Crystal  Symmetry  Method  Result
F8La2Sn  C2/m, #12  r2SCAN shifted to the HSE06 gap  real part of the refractive index at 589 nm with the electric field 49° off the a axis 1.73; n (λ = 589 nm, E at 27° to c) 1.75; refractive index for 589 nm light polarised parallel to the b-axis 1.75
CuInS4Sc2  Cmcm, #63  r2SCAN shifted to the HSE06 gap  refractive index for 589 nm light polarised parallel to the a-axis 3.52; refractive index for 589 nm light polarised parallel to the b-axis 3.18; refractive index nc at 589 nm 3.47
HoPS3Se  P-1, #2  r2SCAN+rVV10 shifted to the HSE06 gap  refractive index at 589 nm for light polarized at 42° to b 2.39; n (λ = 589 nm, E at 41° to c) 2.46; real part of the refractive index at 589 nm with the electric field 19° off the a axis 2.60
Ca2LaO6Ru  P21/c, #14  r2SCAN shifted to the HSE06 gap  real part of the refractive index at 589 nm with the electric field 62° off the a axis 2.29; refractive index for 589 nm light polarised parallel to the b-axis 2.35; n (λ = 589 nm, E at 27° to c) 2.37
Cl6Mg2Ni  C2/m, #12  r2SCAN+U+rVV10 shifted to the HSE06 gap  real part of the refractive index at 589 nm with the electric field 27° off the a axis 1.76; n (λ = 589 nm, E at 42° to c) 1.80; refractive index for 589 nm light polarised parallel to the b-axis 1.81
Ce3AlS6  Cmc21  r2SCAN shifted to the HSE06 gap  refractive index for 589 nm light polarised parallel to the a-axis 2.32; refractive index for 589 nm light polarised parallel to the b-axis 2.27; refractive index nc at 589 nm 2.32
Co2LaO12Sr3Ta2  Pm, #6  r2SCAN+U shifted to the HSE06 gap  refractive index for 589 nm light polarised parallel to the b-axis 2.17; refractive index (589 nm, nearly ⊥ bc plane) 2.19; n (λ = 589 nm, E at 5° to c) 2.42
C6H6AgN3O5  P-1, #2  r2SCAN+rVV10 shifted to the HSE06 gap  real part of the refractive index at 589 nm with the electric field 25° off the a axis 1.57; n (λ = 589 nm, E at 24° to c) 2.00; refractive index at 589 nm for light polarized at 26° to b 2.04
Rb4Se8UY3  R-3m, #166  r2SCAN+rVV10 shifted to the HSE06 gap  index of refraction at 589 nm for light polarized perpendicular to the c-axis 2.21; refractive index nc at 589 nm 2.24
AcBrPt  P-3m1, #164  r2SCAN+rVV10 shifted to the HSE06 gap  index of refraction at 589 nm for light polarized perpendicular to the c-axis 3.84; refractive index nc at 589 nm 2.57
Ba2Br6V  P21/c, #14  r2SCAN+U+rVV10 shifted to the HSE06 gap  real part of the refractive index at 589 nm with the electric field 23° off the a axis 1.89; refractive index for 589 nm light polarised parallel to the b-axis 1.91; n (λ = 589 nm, E at 56° to c) 1.91
sodium germanide (NaGe)  C2/c, #15  r2SCAN shifted to the HSE06 gap  refractive index for 589 nm light polarised parallel to the b-axis 4.09; n (λ = 589 nm, E at 59° to c) 4.31; real part of the refractive index at 589 nm with the electric field 31° off the a axis 5.02